Task: estimate the DFT-LDA result for Ca2TiSiO6 (space group Fm-3m).
Answer: unit cell volume 395.5 Å³ and number of atoms in the cell 40

Task: estimate the PBE+U result for orthorhombic As6 Eu2 Ni6 Sr1 (space group Immm).
Answer: volume of the conventional unit cell 529.8 Å³ and number of atoms in the cell 30

Q: What does PET-OMat-S (machine-learned potential) give for orthorhombic Co2 Cu1 Pt1 (space group Pmmm)?
A: The volume of the unit cell is 49.89 Å³ and the number of formula units Z is 1.

Q: What does r²SCAN give for Y2NH3 (space group I-42d)?
A: The cell volume is 308.2 Å³ and the number of formula units Z is 4.

Q: What does HSE give for rhombohedral Mg1 O2 V1 (space group R-3m)?
A: The conventional cell volume (hexagonal axes, Z = 3) is 115.0 Å³.

Task: estimate the SevenNet-0 (machine-learned potential) result for LuAlO3 (space group R-3).
Answer: cell volume V (hexagonal axes, 30 atoms) 331.4 Å³ and volume per atom 11.05 Å³

Task: estimate the r²SCAN result for rhombohedral Al2 As1 Bi1 (space group R3m).
Answer: unit cell volume (hexagonal axes, Z = 3) 328.7 Å³

Task: estimate the GGA-PBEsol result for rhombohedral As6 Ga1 In6 Sb1 (space group R3m).
Answer: cell volume V (hexagonal axes, 42 atoms) 1191 Å³

Task: estimate the GGA-PBEsol result for tetragonal Al1 Mn1 Si1 (space group P4/nmm).
Answer: volume of the conventional unit cell 81.92 Å³ and number of atoms in the cell 6

Q: What does PET-OMAD-S (machine-learned potential) give for Rb2TaNbO6 (space group R3m)?
A: The conventional cell volume (hexagonal axes) is 396.8 Å³ and the number of atoms in the cell is 30.

Q: What does GGA-PBEsol give for tetragonal Fe1 Mn1 (space group P4/mmm) (remark: doubtful: the run may have ended in a false, metastable or unconverged electronic or spin state)?
A: The unit-cell volume (Z = 1) is 20.16 Å³.

Task: estimate the r²SCAN result for monoclinic Li2 O9 Tc4 (space group C2/c).
Answer: volume of the conventional unit cell (60 atoms) 613.8 Å³ and volume per atom 10.23 Å³

Q: What does GGA-PBEsol give for rhombohedral Al6 Hf3 Sc1 Zn2 (space group R3m)?
A: The volume of the conventional unit cell (hexagonal axes, 36 atoms) is 603.9 Å³ and the volume per atom is 16.78 Å³.

Task: estimate the r²SCAN result for orthorhombic Co2 Ta1 Y2 (space group Immm).
Answer: unit cell volume (10 atoms) 192.0 Å³ and volume per atom 19.20 Å³

Task: estimate the r²SCAN result for CaYAs2 (space group R-3m).
Answer: unit-cell volume (hexagonal axes) 309.4 Å³, number of formula units Z 3 and volume per atom 25.78 Å³

Q: What does r2SCAN+U give for monoclinic Fe1 K1 O4 P1 (space group P2₁/c)?
A: The volume of the unit cell is 824.9 Å³ and the number of formula units Z is 8.

Task: estimate the LAK result for cubic Ca3 N1 Sb1 (space group Pm-3m).
Answer: conventional cell volume (5 atoms) 116.5 Å³ and volume per atom 23.30 Å³

Task: estimate the r²SCAN result for orthorhombic As2 Ga3 N1 (space group Pmm2).
Answer: cell volume 220.3 Å³ and number of formula units Z 2

Q: What does GGA-PBE give for cubic Co2 Ge1 Hf3 (space group Fd-3m)?
A: The volume of the unit cell is 1574 Å³ and the number of formula units Z is 16.

Task: estimate the r2SCAN+U result for trigonal Cr1 F3 K1 (space group P3₁21).
Answer: cell volume 219.0 Å³, number of formula units Z 3 and volume per atom 14.60 Å³

Q: What does r²SCAN give for tetragonal Ga2 Sr1 Y2 (space group P4/mbm)?
A: The unit cell volume is 271.9 Å³ and the number of atoms in the cell is 10.

Q: What does MACE-MPA-0 (machine-learned potential) give for cubic Ag1 Al1 Li1 Sc1 (space group F-43m)?
A: The unit cell volume (16 atoms) is 275.0 Å³.

Task: estimate the r²SCAN result for CaMgB4 (space group P6/mmm).
Answer: cell volume V 64.74 Å³ and number of atoms in the cell 6

Task: estimate the PET-MAD-S 1.6+D3(BJ) (machine-learned potential) result for trigonal Hg1 Pb1 Se2 (space group P3m1).
Answer: conventional cell volume (4 atoms) 136.2 Å³ and volume per atom 34.04 Å³